Simulation summary

According to r2SCAN+rVV10, TiPb2O4 (Pnma) has a conventional cell volume (28 atoms) of 489.2 Å³ and a volume per atom of 17.47 Å³.
At the r2SCAN+rVV10 level, Mg2P2O6·10H2O (Cm) shows a cell volume V (Z = 2) of 645.6 Å³.
At the DFT (LDA) level, Ir4Ga3Ge (P4/mmm) shows a unit cell volume (Z = 1) of 110.0 Å³.
At the DFT (LDA) level, SnMgPbTe3 (Imm2) shows a unit cell volume (Z = 2) of 351.6 Å³.
According to MACE-MPA-0 (machine-learned potential), orthorhombic barium plumbate has a volume of the unit cell of 328.4 Å³ and a number of formula units Z of 4.
At the DFT (PBEsol) level, Ta2Nb2CN3 (C2/m) shows a volume of the conventional unit cell of 168.8 Å³ and a number of formula units Z of 2.
According to SevenNet-0 (machine-learned potential), NbRu2CN2 (Amm2) has a cell volume V of 127.1 Å³ and a number of formula units Z of 2.
At the DFT (r2SCAN) level, CoLa2MgC (P4/mmm) shows a unit cell volume (Z = 1) of 109.7 Å³.
According to DFT (r2SCAN), zinc diiodide (I-42d) has a volume of the conventional unit cell of 464.6 Å³, a number of atoms in the cell of 12 and a volume per atom of 38.72 Å³.
At the hybrid DFT (HSE06) level, Ir2Sc4Cd (R-3m) shows a unit cell volume (hexagonal axes, Z = 3) of 415.5 Å³.
According to DFT (PBE), TaWAl10 (P312) has a conventional cell volume (12 atoms) of 190.5 Å³.
At the r2SCAN+rVV10 level, Cs2TaSI5 (I4mm) shows a volume of the unit cell (Z = 2) of 727.0 Å³.
According to MACE-MPA-0 (machine-learned potential), rutile zinc difluoride (P42/mnm) has a conventional cell volume (6 atoms) of 73.67 Å³.
According to MACE-MPA-0 (machine-learned potential), GaIn3Sr2O8 (R-3m) has a cell volume V (hexagonal axes, 42 atoms) of 632.4 Å³.
According to PET-OMat-S (machine-learned potential), Pt2Co3Si4 (P3m1) has a unit cell volume (9 atoms) of 125.7 Å³.
According to DFT (r2SCAN), Cd4PbS3Se2 (C2/m) has a unit cell volume (Z = 2) of 451.9 Å³.
At the DFT (PBEsol) level, ZrInTe (P4/nmm) shows a volume of the unit cell (Z = 2) of 169.9 Å³.
According to LC-ωPBE+SOC, Mg4RbSb3 (P4/mmm) has a volume of the unit cell (8 atoms) of 244.8 Å³.
At the DFT (r2SCAN) level, PdAs (Pnma) shows a cell volume of 138.4 Å³ and a number of formula units Z of 4.
According to DFT (r2SCAN), BaYb3O4 (R-3m) has a volume of the unit cell (hexagonal axes) of 1460 Å³, a number of formula units Z of 12 and a volume per atom of 15.21 Å³.
At the DFT (PBEsol) level, ZnSiSb2 (Pna21) shows a unit cell volume (16 atoms) of 434.4 Å³ and a volume per atom of 27.15 Å³.
At the hybrid DFT (HSE06) level, PtPd2Sc3 (P4/mmm) shows a unit cell volume (Z = 1) of 107.6 Å³ and a volume per atom of 17.93 Å³.
At the DFT (r2SCAN) level, Ga6InZn2 (P4/mmm) shows a cell volume (9 atoms) of 165.2 Å³.
At the PBE+D4+SOC level, selenium (P3121) shows a cell volume of 73.11 Å³ and a number of atoms in the cell of 3.
According to DFT (r2SCAN), AgLiSc2Se4 (Ima2) has a volume of the conventional unit cell (Z = 4) of 688.9 Å³.
At the hybrid DFT (HSE06) level, SnSrTeO6 (P312) shows a conventional cell volume of 131.3 Å³, a number of atoms in the cell of 9 and a volume per atom of 14.59 Å³.
At the DFT (r2SCAN) level, Al3CuPt2 (P4/mmm) shows a volume of the conventional unit cell of 83.76 Å³ and a number of atoms in the cell of 6.
According to DFT (r2SCAN), boron oxyfluoride (Pca21) has a unit cell volume of 114.7 Å³ and a number of atoms in the cell of 12.
At the r2SCAN+rVV10 level, SnAcKBr6 (P42nm) shows a unit cell volume of 714.6 Å³ and a number of formula units Z of 2.
According to PET-OMat-S (machine-learned potential), β-MoB (Cmcm) has a unit-cell volume (8 atoms) of 83.07 Å³.
According to DFT (r2SCAN), CuFe4Hf (F-43m) has a unit cell volume (Z = 4) of 320.9 Å³.
According to DFT (r2SCAN), tetragonal calcium titanium oxide perovskite has a cell volume (Z = 4) of 223.6 Å³ and a volume per atom of 11.18 Å³.